With r²SCAN, we obtain for LaNi9Si4 [I4/mcm] an abs. cross section per particle volume (small sphere in water, 400–700 nm) of 21 μm²/μm³ and an abs. cross section per particle volume (small sphere in water, 700–1350 nm) of 6.8 μm²/μm³.
Calculations on Ba5SnGe2 [I4/mcm] with r²SCAN yield an abs. cross section per particle volume (small sphere in water, 400–700 nm) of 18 μm²/μm³ and an abs. cross section per particle volume (small sphere in water, 700–1350 nm) of 4.4 μm²/μm³.